Compound  Symmetry  System  Method  Remark  Result  experiment
Mn3ReAl2  Amm2, orthorhombic  -  MACE-MPA-0 (machine-learned potential)  -  modulus of rigidity (Hill average) 92.87 GPa; VRH Young's modulus 235.8 GPa; highest Γ-point phonon frequency of the simulation cell 296.7 cm⁻¹; mixing enthalpy with respect to I4/mmm Mn2Al and I4/mmm Re2Al 3.84 meV per atom; isotropic Poisson ratio (VRH) 0.269; speed of sound (longitudinal, polycrystalline) 5.747 km/s  -
potassium nickel(IV) periodate  P312, trigonal  electrons  r²SCAN + SOC  The electrons are so heavy that they may hop rather than move in bands, which the calculation assumes  Seebeck coefficient at 600 K and a carrier concentration of 1e+18 cm⁻³ -812 uV/K; Seebeck coefficient at 600 K and a carrier concentration of 1e+19 cm⁻³ -614 uV/K; Seebeck coefficient at 600 K and a carrier concentration of 1e+20 cm⁻³ -415 uV/K; Seebeck coefficient at 600 K and a carrier concentration of 1e+21 cm⁻³ -216 uV/K  -
RhSbTe  P2_13, cubic  temperature: 600, bands: hse06, doping: 19  Boltzmann transport at a constant relaxation time (r²SCAN's bands fitted to HSE06's, with spin-orbit coupling)  -  Seebeck coefficient at 600 K and an electron concentration of 10¹⁹ cm⁻³ in the constant relaxation time approximation -486 uV/K; conductivity effective mass m*c for 10¹⁹ cm⁻³ n-type doping at 600 K 1.07 m₀; Fermi surface complexity factor at an electron concentration of 10¹⁹ cm⁻³ and 600 K 3.0; (S²σ)_max for electron doping (CRTA, τ = 10 fs, T = 600 K) 40.1 μW/(cm K²); best-axis power factor S²σ at optimal electron doping at 600 K for a relaxation time of 10 fs 40.1 μW/(cm K²); best-to-worst-axis S²σ ratio at 600 K, at the electron concentration that maximises the best-axis S²σ 1.0  -
iron oxyfluoride  P4_12_12, tetragonal  -  GGA-PBEsol  not the ground state  net magnetic moment μ 1.13 μB/atom  -
NaLi2Ga9Sn3P12  P3m1, trigonal  -  HSE06  -  computed bandgap energy 0.98 eV  -
wolframite-type InTaO4(010) with a Sb(0001) overlayer  -  -  r²SCAN+rVV10  this method failed a lab check: a work of adhesion's change between two substrates  work of separation (WoS) 0.49 J m-2; W_adh (upper limit 2 × metal surface energy) 0.49 J m-2; Young contact angle θY 51 deg  -
Cr3Ge contact on BP(110)  -  -  r²SCAN  -  interfacial energy γ 2.42 J m-2  -
Mg2Ga5Al2  P-1, triclinic  -  r²SCAN  -  absorptive part of the interband relative permittivity at 0.5 eV 123; absorptive part of the interband relative permittivity at 0.75 eV 72; absorptive part of the interband relative permittivity at 1 eV 61; absorptive part of the interband relative permittivity at 1.25 eV 49; absorptive part of the interband relative permittivity at 1.5 eV 35; absorptive part of the interband relative permittivity at 2 eV 25  -
Fe3Ir5  Cmmm, orthorhombic  -  r²SCAN  -  average volume per atom 13.6 Å³/atom  -
NaTl2PuI6  R3  -  r²SCAN+rVV10  -  convex hull distance ΔE_hull 26 meV per atom; cohesive energy (E_coh) 2.95 eV/atom; ρ_calc 5.59 g/cm3; formation energy E_f calculated with spin–orbit coupling (SOC) -1.069 eV/atom  -
LiNi2P3O10  P2_1/m, monoclinic  -  r²SCAN+U  -  u_rms(Li) along a at 298 K 0.173 Å; root mean square displacement (RMSD) of Li along the crystallographic b axis at 298 K 0.174 Å; root-mean-square displacement of lithium along the c axis at 298 K 0.113 Å; u_rms(Ni) along a at 298 K 0.075 Å; root mean square displacement (RMSD) of Ni along the crystallographic b axis at 298 K 0.069 Å; root-mean-square displacement of nickel along the c axis at 298 K 0.071 Å  -
amorphous aluminum-nitrogen (50 at.% Al and 50 at.% N)  -  As_Al center, mean over sites, Fermi level at the valence band's top, against black As and fcc Al  r²SCAN  the same calculation in HSE06 failed its lab check in oxides; a learned potential made the glass  formation energy of the +2 charge state 2.85 eV; formation energy of the +1 charge state 3.79 eV; formation energy of the 0 charge state 4.55 eV; formation energy of the -1 charge state 7.24 eV  -
cubic potassium hexafluoromanganate(IV)  -  (110) slab, terminated by 2 F over K2MnF2, from the bulk band edges  r²SCAN+U  -  surface electron affinity 4.92 eV  -
PdZn4  Cmmm, orthorhombic  -  r²SCAN  -  ωp 7.79 eV; root mean square (RMS) electron velocity on the Fermi surface 11.7 ×10⁵ m/s; ρ0 × λ 9.99 ×10⁻¹⁶ Ω m²; minimum plasma frequency 7.29 eV; plasma frequency along the direction where it is highest 8.68 eV; product of resistivity and electron mean free path along the most favourable axis 8.27 ×10⁻¹⁶ Ω m²  -
Sc2Pd2PBiO2  P4mm, tetragonal  -  r²SCAN  -  enthalpy of formation -1.80 eV/atom  -
PtPdSi2  P4/mmm, tetragonal  -  PET-OMat-S (machine-learned potential)  -  bulk modulus B 167 GPa  -
NbFe4Ga  F-43m  -  r²SCAN  -  absorptive part of the interband relative permittivity at 3 eV 19; absorptive part of the interband relative permittivity at 5 eV 9.9  -
amorphous lanthanum-oxygen (40 at.% La and 60 at.% O)  -  C_O center, mean over sites  r²SCAN  the same calculation in HSE06 failed its lab check; a learned potential made the glass  (2+/+) defect level above the top of the valence band 2.34 eV; (+/0) defect level above the top of the valence band 2.68 eV; (0/-) defect level above the top of the valence band 2.67 eV; (-/2-) defect level above the top of the valence band 2.61 eV; (+/-) defect level above the top of the valence band 2.68 eV; (0/2-) defect level above the top of the valence band 2.64 eV  -
ordered MgSe0.5Te0.5  P4/mmm, tetragonal  -  rMS-RPBEl  -  average volume per atom 24.1 Å³/atom  -
Pt2RhO6  C2/m, monoclinic  -  r²SCAN+rVV10 shifted to the HSE06 gap  -  index of refraction along b at a wavelength of 589 nm 1.50; n(589 nm) at 37° from the a axis 2.17; refractive index at 35° from [001] at a wavelength of 589 nm 2.20  -
Sc4Pd3Au2  C2/m  -  r²SCAN  -  R(450 nm) 36 %; R(550 nm) 38 %; R(633 nm) 47 %; R(650 nm) 49 %  -
CdGaAsS  R3m, rhombohedral  electrons  r²SCAN + SOC  -  Seebeck coefficient at 300 K and a carrier concentration of 1e+18 cm⁻³ -178 uV/K; Seebeck coefficient at 300 K and a carrier concentration of 1e+19 cm⁻³ -56 uV/K  -
AsPO5  P2_12_12_1, orthorhombic  -  r²SCAN  -  me* along a 0.47 m₀; electron effective mass me* along the c direction 0.53 m₀; effective mass of electrons along the crystallographic b axis 0.61 m₀  -
Cr23C6  Fm-3m, cubic  -  BEEF-vdW  -  a-axis length 10.558 Å  a = 10.6 Å